Within HSE, BaIn2Se2 in R-3m (carriers: both) is found to have an electron mass in HSE06, in the lightest direction of 0.36 mₑ, an electron mass in HSE06, in the heaviest direction of 0.77 mₑ, an assured density-of-states mass of the electrons in HSE06 of 1.65 mₑ, a complexity factor of the electrons in HSE06 of 7.3, an assured complexity factor of the electrons in HSE06 of 7.3 and a least vertical distance from the electrons' band to the next, near its edge, in HSE06 of 0.66 eV.
Within HSE, PtGeTe in P213 (carriers: electrons) is found to have an electron mass in HSE06, in the lightest direction of 0.95 mₑ, an electron mass in HSE06, in the heaviest direction of 0.95 mₑ, an assured density-of-states mass of the electrons in HSE06 of 1.48 mₑ, a complexity factor of the electrons in HSE06 of 1.9, an assured complexity factor of the electrons in HSE06 of 1.9 and a least vertical distance from the electrons' band to the next, near its edge, in HSE06 of 0.00 eV.